Computed values

We ran r2SCAN on TiHfBa2O6 [P4mm] (remark: signs depend on the cell's orientation) and found that its ions' part of the Pockels coefficient (r51) is 9.75 pm/V, its ions' part of the Pockels coefficient (r33) is 4.06 pm/V and its ions' part of the Pockels coefficient (r13) is 2.59 pm/V.

We ran r2SCAN on Ni5GaSi [P4/mmm] and found that its states at the Fermi level per eV per atom of its element (Ni 3d) is 0.82, its states at the Fermi level per eV per atom of its element (Ga 4s) is 0.095, its states at the Fermi level per eV per atom of its element (Ga 4p) is 0.12 and its states at the Fermi level per eV per atom of its element (Si 3p) is 0.29.

When Sn2ZnAgBa [I-4m2] is calculated with r2SCAN, the resistivity times mean free path along worst axis is 24.8 ×10⁻¹⁶ Ω m².

We ran r2SCAN+U on NaU(SO4)2·H2O [P3221] (remark: has imaginary modes) and found that its most imaginary phonon frequency is -155 cm-1, its highest phonon frequency is 3782 cm-1 and its highest longitudinal phonon frequency at gamma is 3782 cm-1.

We ran HSE06 on Fe migration by the interstitial mechanism in Sc2O3 [Ia-3] (bixbyite, charge +1, unpaired electrons: 3) and found that its migration barrier (in all three dimensions) is 1.35 eV.

When the ZrO2–crystalline Ni interface, interfacial oxygen 4.5 nm⁻² is calculated with r2SCAN (remark: a learned potential made the glass; this method failed its lab check), the effective work function is 5.207 eV.

When Mn12Lu2P7 [P-6] is calculated with r2SCAN, the largest spin moment within a sphere is 3.68 μB.

We ran r2SCAN+rVV10 on CrGeOS [Imm2] and found that its field gradient Vzz (Cr) is 0.83 ×10²¹ V/m², its field gradient's asymmetry (Cr) is 0.23, its quadrupole coupling size (Cr) is 3.02 MHz, its highest NQR line (Cr) is 1.52 MHz, its field gradient Vzz (Ge) is 4.15 ×10²¹ V/m² and its field gradient's asymmetry (Ge) is 0.63.

We ran r2SCAN+rVV10 on SrO(100) grown on tetragonal PbTiO3(100) and found that its work of separation is 1.15 J/m², its shortest distance across is 1.88 Å and its interface dipole is -2.13 eV.

When Ti0.58Ta0.42Ox glass is calculated with r2SCAN+rVV10 (remark: a learned potential made the glass), the harmonic heat capacity (100 K) is 0.162 J/(g K), the harmonic heat capacity (150 K) is 0.253 J/(g K), the harmonic heat capacity (200 K) is 0.325 J/(g K), the harmonic heat capacity (250 K) is 0.379 J/(g K), the harmonic heat capacity (300 K) is 0.420 J/(g K) and the harmonic heat capacity (400 K) is 0.474 J/(g K).

When Si0.32Al0.28B0.2Zn0.2Ox glass is calculated with r2SCAN+rVV10 (remark: a learned potential made the glass), the mean Born charge (Al) is 2.73 e, the mean Born charge (B) is 2.20 e, the mean Born charge (O) is -1.68 e, the mean Born charge (Si) is 3.15 e and the mean Born charge (Zn) is 2.02 e.

When CuLaTeS [P21/c] (T = 300 K) is calculated with r2SCAN, the frequency below which heat is carried (50%) is 37 cm-1 and the frequency below which heat is carried (90%) is 103 cm-1.

We ran r2SCAN on CuMnIn4S8 [R3m] and found that its highest phonon frequency is 369 cm-1, its mean phonon frequency is 190 cm-1, its Debye temperature of the mean phonon frequency is 364 K, its widest phonon gap is 23 cm-1, its zero point energy is 35.3 meV/atom and its isochoric specific heat at 298 K is 0.386 J/(g K).

When F-43m ScNiSb(100) on Pnma MoO3(100) is calculated with r2SCAN+rVV10 with HSE06 band edges, the valence offset (film less substrate) is 3.05 eV.

When Al2Rh3Mg [P-3m1] is calculated with r2SCAN, the bulk modulus is 185 GPa.

We ran PBEsol on Ni2B [I4/mcm] (at 4.5 GPa) and found that its lowest optical phonon at the zone centre (negative if imaginary) is 165.7 cm⁻¹.

When Sn2TeSe6 [C2/m] is calculated with r2SCAN+rVV10 with HSE06 band edges, the p type limit above valence band is 0.06 eV and the n type limit below conduction band is -0.50 eV.

We ran HSE06 on a Ge dopant on a Si site (Ge_Si) in GaCuSiO4 [I212121] (1 of 4 replaced) and found that its calculated widest gap near the Fermi level is 1.886 eV and its calculated gap between filled and empty levels is 1.886 eV.

We ran r2SCAN on SnIn2ZnBa [I4mm] and found that its field gradient Vzz (Sn) is -2.01 ×10²¹ V/m² and its field gradient's asymmetry (Sn) is 0.00.

When InPtNi2 [I-4m2] is calculated with r2SCAN, the field gradient Vzz (In) is -3.19 ×10²¹ V/m², the field gradient's asymmetry (In) is 0.00, the quadrupole coupling size (In) is 59.6 MHz and the highest NQR line (In) is 9.94 MHz.

We ran PET-OMAD-S (machine-learned potential) on Sn2Zn4AuCuLa2 [Amm2] and found that its bulk modulus is 78 GPa.

When CuLaF6 [R-3] is calculated with r2SCAN, the gap slope with pressure is -15.6 meV/GPa, the calculated gap slope with log volume is 0.32 eV, the calculated least direct gap slope with log volume is 0.33 eV, the log moment slope with log volume is -0.03 and the hydrostatic bulk modulus is 20.7 GPa.

We ran r2SCAN+rVV10 on HgMg2Te3 [P3m1] and found that its formation energy is -0.73 eV/atom.

We ran r2SCAN with HSE06 band edges on interstitial Ag in AgSbF6 [Ia-3] and found that its unpaired electrons (charge +1) is 0.00, its unpaired electrons (charge 0) is 1 and its unpaired electrons (charge -1) is 0.00.

When holes in ZnInGaO4 [R3m] is calculated with r2SCAN with spin–orbit coupling, the Seebeck coefficient at 300 K (doping 1e+18 per cm³) is 656 μV/K, the Seebeck coefficient at 300 K (doping 1e+19 per cm³) is 458 μV/K, the Seebeck coefficient at 300 K (doping 1e+20 per cm³) is 265 μV/K and the Seebeck coefficient at 300 K (doping 1e+21 per cm³) is 95 μV/K.

When NaCl-type thulium arsenide is calculated with r2SCAN, the interband ε2 (0.5 eV) is 2.1, the interband ε2 (0.75 eV) is 0.28, the interband ε2 (1 eV) is 2.9, the interband ε2 (1.25 eV) is 9.4, the interband ε2 (1.5 eV) is 12 and the interband ε2 (2 eV) is 11.

When electron transport in Sc2Sr3O6 [I4/mmm] is calculated with HSE06 with spin–orbit coupling, the Seebeck coefficient at 900 K (doping 1e+18 per cm³) is -655 μV/K, the Seebeck coefficient at 900 K (doping 1e+19 per cm³) is -457 μV/K, the Seebeck coefficient at 900 K (doping 1e+20 per cm³) is -259 μV/K and the Seebeck coefficient at 900 K (doping 1e+21 per cm³) is -75 μV/K.

We ran r2SCAN+rVV10 on CuHg2AlSe4 [I-4] and found that its mean phonon frequency (Cu) is 121 cm-1, its mean phonon frequency (Hg) is 58 cm-1, its mean phonon frequency (Al) is 304 cm-1 and its mean phonon frequency (Se) is 154 cm-1.

We ran r2SCAN+rVV10 shifted to the HSE06 gap on Hf2Ba3Se7 [Cmmm] and found that its refractive index at 589 nm (along a) is 3.29, its refractive index at 589 nm (along b) is 3.61 and its refractive index at 589 nm (along c) is 3.67.

When Fe7P6O24 [P-1] is calculated with r2SCAN+U, the elastic constant (C44) is 52.7 GPa, the elastic constant (C55) is 54.7 GPa, the elastic constant (C66) is 52.7 GPa, the elastic constant (C14) is -9.9 GPa, the elastic constant (C15) is -10.6 GPa and the elastic constant (C16) is -1.2 GPa.

When Fe4Zr4Si7(100) surface [I4/mmm] (Zr2Si6 termination above Si) is calculated with r2SCAN, the work function is 4.18 eV.

We ran HSE06 on GaSrSiH [P3m1] and found that its calculated band gap is 0.96 eV.